First-principles data

| Crystal | Symmetry | System | Functional | Remark | Result |
|---|---|---|---|---|---|
| CrCo2Ir | Cmcm | - | r2SCAN | - | rigidity modulus 121 GPa; elastic modulus (E) 300 GPa; Poisson's ratio σ 0.24; calculated density 12.4 g/cm^3; bulk modulus 191 GPa; Ranganathan–Ostoja-Starzewski anisotropy index 0.12 |
| La2Pd2O5 | P42/m | Pd(i) defect | HSE06 | further charges may be stable | (2+/3+) defect level above the top of the valence band 0.13 eV; (2+/3+) defect level below the bottom of the conduction band 2.75 eV; (+/2+) defect level above the top of the valence band 0.80 eV; (+/2+) defect level below the bottom of the conduction band 2.07 eV; (0/+) defect level above the top of the valence band 2.14 eV; (0/+) defect level below the bottom of the conduction band 0.73 eV |